Formula  Symmetry  Functional  Result
Hg2Zn2S3Te  P3m1  MS0  cell volume (8 atoms) 197.9 Å³
KCeVO₅  C2/c  DFT (r2SCAN)  cell volume 532.8 Å³; number of atoms in the cell 32
SnMoO₄  P2₁3  DFT (r2SCAN)  cell volume (Z = 4) 392.6 Å³; volume per atom 16.36 Å³
CsClF2  Pnnm  DFT (r2SCAN)  cell volume 211.0 Å³; number of formula units Z 2; volume per atom 26.38 Å³
Ta8Al  I4/mmm  DFT (PBEsol)  cell volume 314.5 Å³; number of atoms in the cell 18
MgZn₂O₃  Imm2  rigid-ion Morse (force field)  cell volume (12 atoms) 141.7 Å³; volume per atom 11.81 Å³
BaSrRh₂Si₂  P4mm  r2SCAN+rVV10  cell volume 155.9 Å³; number of formula units Z 1
La₂OSe₂  Ibam  MACE-MPA-0 (machine-learned potential)  cell volume (20 atoms) 486.7 Å³